- Cr$_2$(SO$_4$)$_3$ in R$\bar{3}$, no. 148: HSE06+D3 (remark: D3 may have made this false) spin moment at the Cr site 2.44 μB